{"compound": "Ti3MoC4", "space_group": "Cmmm", "method": "r2SCAN", "modulus of elasticity in shear [GPa]": 210, "E [GPa]": 507}
{"compound": "MnIn2GaO6", "space_group": "P1", "method": "r2SCAN+U", "modulus of elasticity in shear [GPa]": 75.5, "E [GPa]": 198, "Poisson's ratio σ": 0.31, "density ρ [g/cc]": 6.66, "bulk modulus B [GPa]": 166, "Ranganathan–Ostoja-Starzewski anisotropy index": 0.31}
{"compound": "Sc6InSi2", "space_group": "Immm", "method": "r2SCAN", "modulus of elasticity in shear [GPa]": 50.0, "E [GPa]": 124, "Poisson's ratio σ": 0.24, "density ρ [g/cc]": 3.81, "bulk modulus B [GPa]": 79.0, "Ranganathan–Ostoja-Starzewski anisotropy index": 0.21}
{"compound": "Li2Ba3Fe4As6", "space_group": "C2/m", "method": "r2SCAN", "modulus of elasticity in shear [GPa]": 32, "E [GPa]": 79}
{"compound": "Sc4SbSeBr4", "space_group": "P2/c", "method": "r2SCAN", "modulus of elasticity in shear [GPa]": 11, "E [GPa]": 29}
{"compound": "SrRh6SiSb3", "space_group": "P-6m2", "method": "r2SCAN", "modulus of elasticity in shear [GPa]": 73.1, "E [GPa]": 191, "Poisson's ratio σ": 0.31, "density ρ [g/cc]": 9.54, "bulk modulus B [GPa]": 164, "Ranganathan–Ostoja-Starzewski anisotropy index": 0.11}
{"compound": "BaLaPd4Sn2", "space_group": "P-6m2", "method": "r2SCAN", "modulus of elasticity in shear [GPa]": 26.2, "E [GPa]": 69.4, "Poisson's ratio σ": 0.33, "density ρ [g/cc]": 8.05, "bulk modulus B [GPa]": 63.1, "Ranganathan–Ostoja-Starzewski anisotropy index": 0.60}
{"compound": "K2GdF5", "space_group": "Pnma", "method": "r2SCAN", "modulus of elasticity in shear [GPa]": 21.6, "E [GPa]": 54.8, "Poisson's ratio σ": 0.27, "density ρ [g/cc]": 4.21, "bulk modulus B [GPa]": 38.0, "Ranganathan–Ostoja-Starzewski anisotropy index": 0.29}
{"compound": "In2Cr2O7", "space_group": "Cc", "method": "r2SCAN", "modulus of elasticity in shear [GPa]": 69, "E [GPa]": 184}
{"compound": "Zn2(HPO3)2·5H2O", "space_group": "P-1", "method": "r2SCAN", "modulus of elasticity in shear [GPa]": 11.8, "E [GPa]": 30.8, "Poisson's ratio σ": 0.31, "density ρ [g/cc]": 2.38, "bulk modulus B [GPa]": 24.9, "Ranganathan–Ostoja-Starzewski anisotropy index": 1.6}
{"compound": "B2O3", "space_group": "I4/mcm", "method": "r2SCAN", "modulus of elasticity in shear [GPa]": 23, "E [GPa]": 54, "experiment": "B2O3 (amorphous): shear modulus = 6.9 GPa, Young's modulus = 17 GPa"}
{"compound": "Ga6AlTcSi8O28", "space_group": "P1", "method": "r2SCAN", "modulus of elasticity in shear [GPa]": 69, "E [GPa]": 175}
{"compound": "La8RhAg2", "space_group": "C2/m", "method": "r2SCAN", "modulus of elasticity in shear [GPa]": 11.0, "E [GPa]": 29.8, "Poisson's ratio σ": 0.36, "density ρ [g/cc]": 6.84, "bulk modulus B [GPa]": 33.6, "Ranganathan–Ostoja-Starzewski anisotropy index": 1.7}
{"compound": "MgMoRu2", "space_group": "P4/mmm", "method": "r2SCAN", "modulus of elasticity in shear [GPa]": 93.0, "E [GPa]": 239, "Poisson's ratio σ": 0.28, "density ρ [g/cc]": 9.04, "bulk modulus B [GPa]": 180, "Ranganathan–Ostoja-Starzewski anisotropy index": 0.23}
{"compound": "PbGeO3", "space_group": "R-3", "method": "r2SCAN+rVV10", "modulus of elasticity in shear [GPa]": 32, "E [GPa]": 79}
{"compound": "Y4Ga12Al", "space_group": "Im-3m", "method": "r2SCAN", "modulus of elasticity in shear [GPa]": 25.1, "E [GPa]": 67.8, "Poisson's ratio σ": 0.35, "density ρ [g/cc]": 6.24, "bulk modulus B [GPa]": 76.6, "Ranganathan–Ostoja-Starzewski anisotropy index": 0.84}